Simulation summary

1. TiPd4In3 in P4/mmm: r²SCAN imaginary part of the interband dielectric function at 0.5 eV 45, imaginary part of the interband dielectric function at 0.75 eV 33, imaginary part of the interband dielectric function at 1 eV 22, imaginary part of the interband dielectric function at 1.25 eV 22, imaginary part of the interband dielectric function at 1.5 eV 19, imaginary part of the interband dielectric function at 2 eV 27
2. Pd8In2Se in Immm, No. 71: r²SCAN imaginary part of the interband dielectric function at 3 eV 10, imaginary part of the interband dielectric function at 5 eV 5.6
3. ZrGa in I41/amd, No. 141: r²SCAN imaginary part of the interband dielectric function at 0.5 eV 46, imaginary part of the interband dielectric function at 0.75 eV 28, imaginary part of the interband dielectric function at 1 eV 31, imaginary part of the interband dielectric function at 1.25 eV 27, imaginary part of the interband dielectric function at 1.5 eV 21, imaginary part of the interband dielectric function at 2 eV 13
4. Sr2CaPd6PtB2 in R-3m, No. 166: r²SCAN imaginary part of the interband dielectric function at 3 eV 8.5, imaginary part of the interband dielectric function at 5 eV 5.7